Crystal; Symmetry; Functional; Result
Al4PAs2Sb; I-4; PET-OMat-S (machine-learned potential); "unit cell volume 389.5 Å³; number of formula units Z 2"
RuSn2Se6; C2/m; r2SCAN+rVV10; volume of the unit cell (18 atoms) 435.6 Å³